DFT results

Within PET-OMat-S (machine-learned potential), orthorhombic Ni₄LaSi (Cmmm) is found to have a unit cell volume of 172.3 Å³ and a number of atoms in the cell of 12.